DFT results

At the r²SCAN+rVV10 level, Se51Sb23As17P9 glass (remark: a learned potential made the glass; this method failed its lab check; its conductivities tend to be low) shows a κ_AF(100 K) of 0.145 W m⁻¹ K⁻¹, a κ_AF(150 K) of 0.154 W m⁻¹ K⁻¹, a κ_AF(200 K) of 0.157 W m⁻¹ K⁻¹, a κ_AF(250 K) of 0.159 W m⁻¹ K⁻¹, a κ_AF(400 K) of 0.161 W m⁻¹ K⁻¹ and a κ_AF(500 K) of 0.161 W m⁻¹ K⁻¹.